Ag3TcCl8 (silver technetium chloride) (C222) by r2SCAN+rVV10 -> mean Bader basin volume (Ag) 18.3 Å³, mean Bader basin volume (Tc) 12.3 Å³, mean Bader basin volume (Cl) 27.5 Å³
NaSi2O4(OH)·H2O (Fdd2) by DFT (r2SCAN) -> mean Bader basin volume (Na) 8.8 Å³, mean Bader basin volume (H) 1.6 Å³, mean Bader basin volume (Si) 2.8 Å³, mean Bader basin volume (O) 18.2 Å³
Zr4C2BiSb (P-6m2) by DFT (r2SCAN) -> mean Bader basin volume (Zr) 14.1 Å³, mean Bader basin volume (C) 15.6 Å³, mean Bader basin volume (Bi) 30.8 Å³, mean Bader basin volume (Sb) 28.9 Å³
Ca2ZrSnO6 (calcium zirconium tin oxide) (R3) by DFT (r2SCAN) -> mean Bader basin volume (Ca) 12.1 Å³, mean Bader basin volume (Zr) 10.0 Å³, mean Bader basin volume (Sn) 9.8 Å³, mean Bader basin volume (O) 14.2 Å³
V12GaGe3 (vanadium gallium germanide) (Pmmm) by DFT (r2SCAN) -> mean Bader basin volume (V) 11.8 Å³, mean Bader basin volume (Ga) 16.9 Å³, mean Bader basin volume (Ge) 18.2 Å³
ilmenite MgTiO3 by DFT (r2SCAN) -> mean Bader basin volume (Mg) 4.7 Å³, mean Bader basin volume (Ti) 6.9 Å³, mean Bader basin volume (O) 13.2 Å³
BeSiO3 (Ibam) by DFT (r2SCAN) -> mean Bader basin volume (Be) 1.4 Å³, mean Bader basin volume (Si) 2.7 Å³, mean Bader basin volume (O) 16.2 Å³
YMnFeB2 (I-4m2) by DFT (r2SCAN) -> mean Bader basin volume (Y) 13.8 Å³, mean Bader basin volume (Mn) 10.8 Å³, mean Bader basin volume (Fe) 11.4 Å³, mean Bader basin volume (B) 12.8 Å³
V12PdGe3 (vanadium palladium germanide) (Pmmm) by DFT (r2SCAN) -> mean Bader basin volume (V) 11.6 Å³, mean Bader basin volume (Pd) 19.7 Å³, mean Bader basin volume (Ge) 18.3 Å³
Mg5Ni2Ga12 (Cmmm) by DFT (r2SCAN) -> mean Bader basin volume (Mg) 6.4 Å³, mean Bader basin volume (Ni) 14.7 Å³, mean Bader basin volume (Ga) 21.4 Å³
Sr2In3Ge (strontium indium germanide) (Cm) by DFT (r2SCAN) -> mean Bader basin volume (Sr) 21.2 Å³, mean Bader basin volume (In) 32.2 Å³, mean Bader basin volume (Ge) 32.4 Å³
La2Zn3Ga4Al (P-4m2) by DFT (r2SCAN) -> mean Bader basin volume (La) 22.9 Å³, mean Bader basin volume (Zn) 17.4 Å³, mean Bader basin volume (Ga) 21.4 Å³, mean Bader basin volume (Al) 12.8 Å³
V12Ge3P (Pmmm) by DFT (r2SCAN) -> mean Bader basin volume (V) 11.4 Å³, mean Bader basin volume (Ge) 18.0 Å³, mean Bader basin volume (P) 17.5 Å³
LaGe3 (lanthanum germanide) (Cmcm) by DFT (r2SCAN) -> mean Bader basin volume (La) 22.5 Å³, mean Bader basin volume (Ge) 23.5 Å³
La3RhTe2 (lanthanum rhodium telluride) (I4/mmm) by r2SCAN+rVV10 -> mean Bader basin volume (La) 24.1 Å³, mean Bader basin volume (Rh) 35.1 Å³, mean Bader basin volume (Te) 41.8 Å³
Ba-Mg-Ni compound BaMg2Ni9 (R-3m) by DFT (r2SCAN) -> mean Bader basin volume (Ba) 20.1 Å³, mean Bader basin volume (Mg) 5.9 Å³, mean Bader basin volume (Ni) 14.8 Å³
Tl6Si2O7 (P-3) by DFT (r2SCAN) -> mean Bader basin volume (Tl) 32.6 Å³, mean Bader basin volume (Si) 2.9 Å³, mean Bader basin volume (O) 15.7 Å³
La4CuAl3O12 (lanthanum copper aluminum oxide) (Im-3m) by DFT (r2SCAN) -> mean Bader basin volume (La) 16.8 Å³, mean Bader basin volume (Cu) 6.8 Å³, mean Bader basin volume (Al) 3.0 Å³, mean Bader basin volume (O) 11.4 Å³
Sc-Ag-Au-Al compound ScAgAuAl (F-43m) by DFT (r2SCAN) -> mean Bader basin volume (Sc) 10.6 Å³, mean Bader basin volume (Ag) 21.1 Å³, mean Bader basin volume (Au) 26.8 Å³, mean Bader basin volume (Al) 11.6 Å³
La4IrZn3 (P4/mmm) by DFT (r2SCAN) -> mean Bader basin volume (La) 24.1 Å³, mean Bader basin volume (Ir) 28.9 Å³, mean Bader basin volume (Zn) 26.8 Å³
Sr-Pt-Ga compound Sr3Pt4Ga7 (C2/m) by DFT (r2SCAN) -> mean Bader basin volume (Sr) 17.1 Å³, mean Bader basin volume (Pt) 26.3 Å³, mean Bader basin volume (Ga) 17.2 Å³
Er2Fe12P7 (erbium iron phosphide) (Pm) by DFT (r2SCAN) -> mean Bader basin volume (Er) 13.8 Å³, mean Bader basin volume (Fe) 10.7 Å³, mean Bader basin volume (P) 15.7 Å³
Al4GeS7 (Pmn21) by DFT (r2SCAN) -> mean Bader basin volume (Al) 5.2 Å³, mean Bader basin volume (Ge) 26.1 Å³, mean Bader basin volume (S) 33.7 Å³
MnTeF2 (R-3m) by r2SCAN+U+rVV10 -> mean Bader basin volume (Mn) 10.4 Å³, mean Bader basin volume (Te) 39.5 Å³, mean Bader basin volume (F) 16.1 Å³
RbHgSbCl6 (P312) by r2SCAN+rVV10 -> mean Bader basin volume (Rb) 29.2 Å³, mean Bader basin volume (Hg) 19.9 Å³, mean Bader basin volume (Sb) 18.8 Å³, mean Bader basin volume (Cl) 34.5 Å³
Ba2Zn6Si3 (barium zinc silicide) (P-62m) by DFT (r2SCAN) -> mean Bader basin volume (Ba) 25.4 Å³, mean Bader basin volume (Zn) 17.6 Å³, mean Bader basin volume (Si) 23.9 Å³
Ca2RuO4 (calcium ruthenium oxide) (Cmce) by DFT (r2SCAN) -> mean Bader basin volume (Ca) 11.9 Å³, mean Bader basin volume (Ru) 10.3 Å³, mean Bader basin volume (O) 13.2 Å³
Ca2ZrTiAs4 (calcium zirconium titanium arsenide) (P2/m) by DFT (r2SCAN) -> mean Bader basin volume (Ca) 13.6 Å³, mean Bader basin volume (Zr) 14.3 Å³, mean Bader basin volume (Ti) 10.9 Å³, mean Bader basin volume (As) 31.3 Å³
Ba8PdAg2Au (P2/m) by DFT (r2SCAN) -> mean Bader basin volume (Ba) 46.3 Å³, mean Bader basin volume (Pd) 50.8 Å³, mean Bader basin volume (Ag) 57.7 Å³, mean Bader basin volume (Au) 56.9 Å³
V-Fe compound V5Fe (Cmmm) by DFT (r2SCAN) -> mean Bader basin volume (V) 12.0 Å³, mean Bader basin volume (Fe) 15.7 Å³
WMoMn2P4 (tungsten molybdenum manganese phosphide) (P-6m2) by DFT (r2SCAN) -> mean Bader basin volume (W) 14.0 Å³, mean Bader basin volume (Mo) 13.6 Å³, mean Bader basin volume (Mn) 9.7 Å³, mean Bader basin volume (P) 16.1 Å³
Sr-Ni-Pt compound Sr2NiPt (Amm2) by DFT (r2SCAN) -> mean Bader basin volume (Sr) 21.7 Å³, mean Bader basin volume (Ni) 26.9 Å³, mean Bader basin volume (Pt) 36.4 Å³